We ran DFT-LDA on TaMoO4 (P21/c) (remark: other calculations of this phase find no net moment) and found that its magnetic moment is 2.38 μB/formula unit.
When KCaY(PO4)2 (P64, No. 172) is calculated with DFT (r2SCAN), the total spin moment is 0.00 μB/formula unit.
When HoZnPO (R-3m, No. 166) is calculated with DFT (r2SCAN) (remark: 4f moments left out), the magnetic moment is 0.00 μB per formula unit.
We ran hybrid DFT (HSE06) on Mg2CdO3 (Immm, No. 71) and found that its total magnetic moment is 0.00 μB/formula unit.
When ScCoGe (P-62m, No. 189) is calculated with DFT (r2SCAN), the total magnetic moment is 0.38 μB per formula unit.
We ran hybrid DFT (HSE06) on HgPtS2 (C2/m) and found that its net magnetic moment per f.u. is 0.00 Bohr magnetons.
When LiCuFe2S4 (Pc, No. 7) is calculated with DFT (r2SCAN), the magnetic moment per formula unit is 0.00 μB.
We ran DFT (r2SCAN) on MnPt2Al4 (P4/mmm, No. 123) and found that its total spin moment is 3.83 μB per formula unit.
We ran hybrid DFT (HSE06) on VNb2TaO8 (Imm2, No. 44) (remark: not the ground state) and found that its magnetic moment is 4.00 μB per formula unit.
We ran DFT (r2SCAN) on CoTi3O7 (R-3, No. 148) (remark: another spin order may be lower) and found that its total magnetic moment is 2.99 μB/formula unit.
When TaV3 (Fm-3m, No. 225) is calculated with DFT (PBEsol), the magnetic moment is 0.00 μB per formula unit.
When GaSi3C3N (R3m, No. 160) is calculated with DFT (r2SCAN), the total spin moment is 0.00 μB per formula unit.
We ran r2SCAN+rVV10 on Rb6Po2S (P-3m1, No. 164) and found that its net moment is 0.00 μB/formula unit.
We ran DFT (r2SCAN) on LiNbFe2P2 (P21/m, No. 11) and found that its magnetic moment per formula unit is 0.34 μB.
We ran DFT (r2SCAN) on Sc3Fe2Ge7 (Cmmm, No. 65) and found that its magnetic moment is 0.00 μB per formula unit.
When Y2Co4SiGeAs2 (Amm2) is calculated with DFT (r2SCAN) (remark: another spin order may be lower), the magnetic moment is 3.02 μB/formula unit.
We ran DFT (r2SCAN) on Sc3AgO (Cmcm, No. 63) and found that its magnetic moment is 0.33 μB/formula unit.
When MnZnSe2 (R3m, No. 160) is calculated with hybrid DFT (HSE06) (remark: not the ground state), the total spin moment is 5.0 μB per formula unit.
When LaScIn (P4/nmm, No. 129) is calculated with DFT (r2SCAN), the magnetic moment is 1.06 μB/formula unit.
We ran r2SCAN+U+rVV10 on Mn5Cl8 (C2/m, No. 12) and found that its total magnetic moment is 0.00 μB/formula unit.
We ran DFT (r2SCAN) on KH4BO4 (I41/a, No. 88) and found that its total magnetic moment per formula unit is 0.00 μB.
When Y5SnTe4 (I4/m, No. 87) is calculated with r2SCAN+rVV10, the magnetic moment is 0.00 μB per formula unit.
We ran DFT (r2SCAN) on HoNiGe2 (Cmcm, No. 63) (remark: 4f moments left out) and found that its magnetic moment is 0.00 μB/formula unit.
We ran DFT (r2SCAN) on U5C2PS2 (R-3m, No. 166) (remark: the magnetic order is undecided) and found that its total spin moment per formula unit is 11.29 μB.
When CsKHf4Sb4ON (P4/mmm, No. 123) is calculated with DFT (r2SCAN), the magnetic moment per formula unit is 0.00 μB.
When GdFeC2 (Amm2, No. 38) is calculated with DFT (r2SCAN), the total spin moment is 0.00 μB per formula unit.
When CdNiPtO4 (P4122, No. 91) is calculated with r2SCAN+U, the net magnetic moment is 0.00 μB/formula unit.
We ran r2SCAN+U+rVV10 on Ra3Cr2WO9 (R-3m, No. 166) and found that its total spin moment is 0.00 μB/formula unit.
We ran r2SCAN+rVV10 on Cs2CaF4 (I4/mmm, No. 139) and found that its total magnetic moment is 0.00 μB per formula unit.
When BaSm2NiO5 (Immm, No. 71) is calculated with DFT (r2SCAN) (remark: 4f moments left out), the net moment is 0.00 μB/formula unit.
When Y2Pt (Pnma, No. 62) is calculated with DFT (r2SCAN), the magnetic moment is 0.00 μB/formula unit.
We ran r2SCAN+U+rVV10 on K2AgMnBr5 (Cmc21) and found that its magnetic moment is 0.00 μB/formula unit.